According to PET-MAD-S 1.6 (machine-learned potential), monoclinic Ag2ZnSiSTe3 (space group Cm) has an average volume per atom of 27.4 A^3/atom. At the r2SCAN meta-GGA level, rhombohedral Ga5P2As2Sb (space group R3m) ((10-10) biaxial strain, ε = +0.5%) shows an εzz (z normal to the (10-10) plane) of -0.273 %.